| compound | space group | functional | result |
|---|---|---|---|
| Mn$_{3}$Se$_{2}$S$_{2}$ | P-1 | r2SCAN | C24 5.6 GPa; C25 2.2 GPa; C26 -7.5 GPa; C34 -6.8 GPa; C35 6.1 GPa; C36 -8.1 GPa |
| Ba$_{2}$Ho(BO$_{3}$)$_{2}$Cl | P2$_{1}$/m | r2SCAN | C46 -18.6 GPa |
| Ca$_{2}$SnBi$_{6}$ | C2/m | r2SCAN+rVV10 | C44 31.8 GPa; C55 16.2 GPa; C66 14.1 GPa; C15 7.2 GPa; C25 -4.8 GPa; C35 4.3 GPa |
| HfNi$_{12}$Al$_{3}$ | P4/mmm | r2SCAN | C11 288 GPa; C12 151 GPa; C13 165 GPa; C33 272 GPa; C44 143 GPa; C66 135 GPa |
| C$_{6}$H$_{12}$K$_{2}$MnN$_{8}$O$_{16}$ | P-1 | r2SCAN+U+rVV10 | C24 -1.0 GPa; C25 -4.4 GPa; C26 -1.6 GPa; C34 0.0 GPa; C35 -6.2 GPa; C36 0.1 GPa |
| Y$_{3}$CuGeSe$_{7}$ | P6$_{3}$ | r2SCAN | C11 107 GPa; C12 37.5 GPa; C13 44.9 GPa; C33 55.0 GPa; C44 31.6 GPa |
| LaMoN$_{2}$ | P4/mmm | r2SCAN | C11 522 GPa; C12 159 GPa; C13 85.5 GPa; C33 211 GPa; C44 88.3 GPa; C66 148 GPa |
| BaLaMnN$_{4}$ | P2$_{1}$/m | r2SCAN | C11 111 GPa; C12 43.1 GPa; C13 58.1 GPa; C22 122 GPa; C23 47.1 GPa; C33 112 GPa |
| Ba2Pt3InGa4 | P-4m2 | r2SCAN | C11 109 GPa; C12 62.9 GPa; C13 71.8 GPa; C33 113 GPa; C44 34.4 GPa; C66 7.6 GPa |
| Ba3TaP3O | Pnma | r2SCAN+rVV10 | C11 92.6 GPa; C12 26.8 GPa; C13 19.6 GPa; C22 94.0 GPa; C23 33.1 GPa; C33 72.0 GPa |
| Zr$_{8}$Ni$_{3}$Ag | P4/mmm | r2SCAN | C11 202 GPa; C12 66.4 GPa; C13 95.5 GPa; C33 153 GPa; C44 55.5 GPa; C66 34.7 GPa |
| Sc$_{2}$Mg$_{7}$ | P-31m | r2SCAN | C11 85.7 GPa; C12 24.9 GPa; C13 14.3 GPa; C33 102 GPa; C44 27.1 GPa; C15 18.7 GPa |